Calculated properties

AFQMC on cohesion (against r²SCAN+rVV10) predicts that cubic caesium lead fluoride has a correction by AFQMC to the cohesive energy of -0.03 eV per atom.
AFQMC on cohesion (against r²SCAN) gives delafossite copper aluminum dioxide in R-3m a correction by AFQMC to the cohesive energy of -0.05 eV per atom.
AFQMC on cohesion (against r²SCAN+rVV10) gives Ba2BeP2 in Ibam a correction by AFQMC to the cohesive energy of -0.27 eV per atom.
AFQMC on cohesion (against r²SCAN) predicts that Be4AlC2N in P3m1 has a correction by AFQMC to the cohesive energy of -0.14 eV per atom.
AFQMC on cohesion (against r²SCAN+rVV10) predicts that trigonal Cu2MgS2 in P-3m1 has a correction by AFQMC to the cohesive energy of -0.29 eV per atom.
AFQMC on cohesion (against r²SCAN) predicts that hexagonal trisodium arsenide in P63/mmc has a correction by AFQMC to the cohesive energy of -0.01 eV per atom.
AFQMC on cohesion (against r²SCAN) gives Na2GaAlC2 in P-4m2 a correction by AFQMC to the cohesive energy of 0.00 eV per atom.